Calculated properties

r2SCAN predicts that Ni8Al2As in Immm has a cell volume of 254.8 Å³ and a number of formula units Z of 2. r2SCAN+rVV10 predicts that La<sub>5</sub>GaTe<sub>8</sub> in I-4 has a conventional cell volume (Z = 2) of 902.2 Å³. PET-OMat-S (machine-learned potential) gives HfNb<sub>2</sub>O<sub>4</sub> in I4<sub>1</sub>/amd (remark: doubtful: this method may have relaxed the cell to another structure than the given one) a conventional cell volume (28 atoms) of 324.7 Å³. r2SCAN+SOC gives HfTaN in Cmmm a unit cell volume (Z = 4) of 172.1 Å³. HISS gives IrWO<sub>4</sub> in I4<sub>1</sub>md a unit cell volume of 261.4 Å³, a number of formula units Z of 4 and a volume per atom of 10.89 Å³. r2SCAN gives Li<sub>4</sub>TiO<sub>4</sub> in P-43m a unit-cell volume of 85.05 Å³ and a number of formula units Z of 1. r2SCAN predicts that La2MnIr3As4 in P-4m2 has a volume of the conventional unit cell of 190.7 Å³, a number of atoms in the cell of 10 and a volume per atom of 19.07 Å³. r2SCAN+D3(BJ)-ATM predicts that t-HfO<sub>2</sub> has a conventional cell volume (Z = 2) of 66.19 Å³.